First-principles data

According to r2SCAN+rVV10, PdPtSn2Se2 [P21] has a volume of the unit cell of 249.5 Å³ and a number of formula units Z of 2.